With HSE06, we obtain for P on N's site next to Sc on Ga's site in wurtzite GaN (P63mc) a binding energy (positive if they attract) (P_N(+1) + Sc_Ga(0) → P_N–Sc_Ga(+1)) of -0.16 eV and a binding energy (positive if they attract) (P_N(0) + Sc_Ga(0) → P_N–Sc_Ga(0)) of -0.27 eV.
Calculations on the S–Sc complex (S_{O}–Sc_{Hf}) in m-HfO2 with HSE06 (remark: a level of S_O–Sc_Hf may be missing) yield a binding energy (positive if they attract) (Fermi level at mid-gap) of 0.33 eV, a binding energy (positive if they attract) (Fermi level at the conduction band's bottom) of 0.21 eV and a binding energy (positive if they attract) (between neutral defects) of 1.59 eV.
Calculations on the C–Zr complex (C_{O}–Zr_{Al}) in alpha-Al2O3 (R-3c) with PBE0 (remark: C_O–Zr_Al(+7) has rearranged away from the named sites; C_O–Zr_Al(+7) may not be converged; the host may rearrange around C_O–Zr_Al(+7); C_O(+6) may not be converged) yield a binding energy (positive if they attract) (C_O(+6) + Zr_Al(+1) → C_O–Zr_Al(+7)) of -2.66 eV.
With PBE0, we obtain for the Ge–Mg complex (Ge_{Si}–Mg_{Si}) in beta-Si3N4 (remark: Ge_Si–Mg_Si(-2) is lower with its parts further apart) a binding energy (positive if they attract) (Ge_Si(0) + Mg_Si(-2) → Ge_Si–Mg_Si(-2)) of -0.11 eV.
With HSE06, we obtain for the Mg–Na complex (Mg_{Cu}–Na_{Cu}) in cuprite (Cu2O) (remark: the host may rearrange around Mg_Cu–Na_Cu(-1); the host may rearrange around Mg_Cu(-1)) a binding energy (positive if they attract) (Mg_Cu(-1) + Na_Cu(0) → Mg_Cu–Na_Cu(-1)) of 0.73 eV.
Calculations on Si on Zr's site next to interstitial O in monoclinic ZrO2 (P21/c) with HSE06 yield a binding energy (positive if they attract) (Fermi level at mid-gap) of 0.80 eV and a binding energy (positive if they attract) (between neutral defects) of 0.63 eV.
Calculations on the Be–Ga complex (Be_{Al}–Ga_{Al}) in w-AlN with PBE0 yield a binding energy (positive if they attract) (Be_Al(0) + Ga_Al(0) → Be_Al–Ga_Al(0)) of 0.02 eV and a binding energy (positive if they attract) (Be_Al(-1) + Ga_Al(0) → Be_Al–Ga_Al(-1)) of 0.03 eV.
With r2SCAN, we obtain for the Be–H complex (Be_{Ga}–H_{i}) in zinc-blende GaAs (F-43m) a binding energy (positive if they attract) (Be_Ga(-1) + H_i(+1) → Be_Ga–H_i(0)) of 0.67 eV.